First-principles data

F-43m ZnSe(110) on Ibam SiS2(010), fit 4
functional: r2SCAN+rVV10 with HSE06 band edges
valence band step from the substrate to the film: 0.993 eV
conduction band step from the substrate to the film: -0.542 eV

Fm-3m NaCl(100) on I-4 ZnAl2Te4(001), fit 3
functional: r2SCAN+rVV10 with HSE06 band edges
valence band step from the substrate to the film: -3.59 eV
conduction band step from the substrate to the film: 0.898 eV